DFT results

1. GeSb2O6 (P312): DFT-r2SCAN net moment 0.00 μB per atom
2. Ag2PdBr6 (C2/m): DFT-HSE06 calculated band gap 0.54 eV
3. stannite Cu2ZnSiTe4 (I-42m): r2SCAN with spin-orbit coupling share of the conduction edge's spins on one axis in r2SCAN 66 %, spin splitting at the conduction edge in r2SCAN 21 meV, spin splitting at the valence edge in r2SCAN 0.000 meV, split-off energy of the valence edge in r2SCAN 0.529 eV, linear coefficient of the conduction edge's spin splitting in r2SCAN 0.56 eV Å
4. CuSc(CN2)2 (R-3m): r2SCAN+D4 lowest optical vibration at Γ 19 cm⁻¹, highest vibration at Γ, with the longitudinal shift 2333 cm⁻¹
5. Li10AuN3 (P-6m2): r2SCAN+rVV10 mean electron mass 0.20 electron masses
6. NaMgGaF6 (R3): r2SCAN+U net moment 0.00 μB per atom
7. Zr2O(PO4)2 (C2/m): DFT-r2SCAN density 3.74 g/cm³, energy above competing phases -28 meV/atom, cohesive energy 6.45 eV/atom
8. rock-salt RbF: PBE0 net moment 0.00 μB per atom
9. MgPd (P4/mmm): DFT-r2SCAN resistivity at 300 K 4.5 μΩ cm
10. CsK2Cu2Cl7 (Cmcm): r2SCAN+rVV10 density 3.21 g/cm³, energy above competing phases 15 meV/atom, cohesive energy 3.25 eV/atom, states at Fermi level 0.12 per eV per atom
11. ZrV2H3 (R3m): DFT-r2SCAN volume 9.5 Å³ per atom
12. La2PdPtBi2 (I-42d): DFT-HSE06 calculated least direct gap 0.37 eV, density 10.06 g/cm³, energy above competing phases 0 meV/atom
13. YZr4Bi (Cmcm): DFT-r2SCAN volume 25.2 Å³ per atom
14. Lu2Cd3Sn3 (R-3m): r2SCAN+rVV10 width of the hyperbolic range of photon energy 0.00 eV, chroma C* 4, lightness L* 88, redness a* -1, yellowness b* 4, least plasma energy over polarisations 4.75 eV
15. α-Ca: DFT-r2SCAN resistivity at 300 K 5.9 μΩ cm [measured: resistivity = 3.43 μΩ cm (293 K)]
16. TiNbN2 (P-6m2): PET-OMAD-S (machine-learned potential) volume 10.1 Å³ per atom